{"compound": "GeP", "space_group": "R3m", "method": "r²SCAN+rVV10", "vibrational entropy (50 K) [J/(mol K)]": 6.2, "vibrational entropy (100 K) [J/(mol K)]": 17.4, "vibrational entropy (200 K) [J/(mol K)]": 38.6, "vibrational entropy (298 K) [J/(mol K)]": 54.8, "vibrational entropy (600 K) [J/(mol K)]": 87.2, "vibrational entropy (1000 K) [J/(mol K)]": 112.2, "expt.": "GeP (C2/m): standard entropy 63 J/(mol K) (298.15 K)"}
{"compound": "Li2Rh", "space_group": "Fm-3m", "method": "PBEsol+DMFT at 600 K with a fixed double counting", "magnetic ions' share of the states at the poorer edge of the gap by DMFT, taken as 0 if there is no gap or a wide band sets it [%]": 0.00, "electronic heat capacity coefficient by DMFT [mJ/(mol K²)]": 5.4}
{"compound": "La6MoO12", "space_group": "R-3", "method": "DFT-r2SCAN", "isochoric heat capacity (50 K) [J/(mol K)]": 80, "isochoric heat capacity (100 K) [J/(mol K)]": 192, "isochoric heat capacity (200 K) [J/(mol K)]": 332, "isochoric heat capacity (298 K) [J/(mol K)]": 395, "isochoric heat capacity (600 K) [J/(mol K)]": 450, "isochoric heat capacity (1000 K) [J/(mol K)]": 466}
{"compound": "Nb3MoIr4", "space_group": "Pmmm", "method": "DFT-r2SCAN", "energy above hull [meV/atom]": 5, "cohesive energy [eV/atom]": 7.21, "states at Fermi level [per eV per atom]": 0.71, "unenhanced Sommerfeld coefficient [mJ/(mol K²)]": 13.44, "density [g/cm³]": 15.23, "formation energy with spin-orbit coupling [eV/atom]": -0.533}
{"compound": "hexagonal Na3P", "space_group": "P63/mmc", "method": "DFT-PBEsol", "lowest optical phonon at the zone centre (negative if imaginary) [cm⁻¹]": 86.21, "mean linear thermal expansion coefficient at 300 K [10⁻⁶/K]": 30.91, "thermal expansion coefficient across the c axis at 300 K [10⁻⁶/K]": 36.31, "thermal expansion coefficient along the c axis at 300 K [10⁻⁶/K]": 20.11, "mean Grüneisen parameter at 300 K": 1.410, "heat capacity at constant pressure at 300 K [J/(mol K)]": 98.60}
{"compound": "Rb3PaU2S6", "space_group": "C2/m", "method": "r²SCAN+rVV10", "energy above hull [meV/atom]": 11, "cohesive energy [eV/atom]": 5.07, "states at Fermi level [per eV per atom]": 0.43, "unenhanced Sommerfeld coefficient [mJ/(mol K²)]": 12.1, "density [g/cm³]": 5.79, "formation energy with spin-orbit coupling [eV/atom]": -1.737}
{"compound": "YZr4N4", "space_group": "I4/m", "method": "PET-MAD corrected by r²SCAN, by thermodynamic integration", "heat of fusion by a potential corrected by DFT [kJ/mol]": 391.5, "change of volume on melting by a potential corrected by DFT [%]": 14.7, "melting point [K]": 2612}
{"compound": "LiIrB", "space_group": "Fddd", "method": "DFT-r2SCAN", "energy above hull [meV/atom]": 0.0, "cohesive energy [eV/atom]": 5.54, "states at Fermi level [per eV per atom]": 0.09, "unenhanced Sommerfeld coefficient [mJ/(mol K²)]": 0.63, "density [g/cm³]": 9.49, "formation energy with spin-orbit coupling [eV/atom]": -0.559}
{"compound": "non-crystalline ZTO (Sn:Zn = 61:39)", "method": "r²SCAN+rVV10", "remark": "a learned potential made the glass", "vibrational entropy at 300 K [k_B per atom]": 2.51, "zero-point energy [meV/atom]": 65.2}
{"compound": "MoRh5", "space_group": "Cmmm", "method": "DFT-r2SCAN", "energy above hull [meV/atom]": 8, "cohesive energy [eV/atom]": 5.65, "states at Fermi level [per eV per atom]": 0.76, "unenhanced Sommerfeld coefficient [mJ/(mol K²)]": 10.80, "density [g/cm³]": 12.1}
{"compound": "BaSrSn3", "space_group": "Cmcm", "method": "DFT-r2SCAN", "energy above hull [meV/atom]": 55, "cohesive energy [eV/atom]": 3.40, "states at Fermi level [per eV per atom]": 0.34, "unenhanced Sommerfeld coefficient [mJ/(mol K²)]": 4.00, "density [g/cm³]": 5.34, "formation energy with spin-orbit coupling [eV/atom]": -0.683}
{"compound": "CeCoSnH2", "space_group": "P63/mmc", "method": "DFT-r2SCAN", "energy above hull [meV/atom]": 46, "cohesive energy [eV/atom]": 3.80, "states at Fermi level [per eV per atom]": 0.74, "unenhanced Sommerfeld coefficient [mJ/(mol K²)]": 8.70, "density [g/cm³]": 7.54, "formation energy with spin-orbit coupling [eV/atom]": -0.474}
{"compound": "La3In4", "space_group": "Immm", "method": "DFT-r2SCAN", "energy above hull [meV/atom]": 37, "cohesive energy [eV/atom]": 3.69, "states at Fermi level [per eV per atom]": 0.65, "unenhanced Sommerfeld coefficient [mJ/(mol K²)]": 10.71, "density [g/cm³]": 6.52}
{"compound": "non-crystalline Se-As-Sb-Ga (30 at.% As, 15 at.% Sb and 5 at.% Ga, balance Se)", "method": "r²SCAN+rVV10", "remark": "a learned potential made the glass", "vibrational entropy at 300 K [k_B per atom]": 5.04, "zero-point energy [meV/atom]": 25.3}
{"compound": "La4NiIr3", "space_group": "Pmm2", "method": "DFT-r2SCAN", "energy above hull [meV/atom]": 28, "cohesive energy [eV/atom]": 5.88, "states at Fermi level [per eV per atom]": 0.44, "unenhanced Sommerfeld coefficient [mJ/(mol K²)]": 8.32, "density [g/cm³]": 10.38, "formation energy with spin-orbit coupling [eV/atom]": -0.632}
{"compound": "CuZr2Sb3", "space_group": "P-4m2", "method": "DFT-PBEsol", "lowest optical phonon at the zone centre (negative if imaginary) [cm⁻¹]": 69.17, "mean linear thermal expansion coefficient at 300 K [10⁻⁶/K]": 10.90, "mean Grüneisen parameter at 300 K": 1.790, "heat capacity at constant pressure at 300 K [J/(mol K)]": 148.98, "entropy at 298.15 K [J/(mol K)]": 229.26}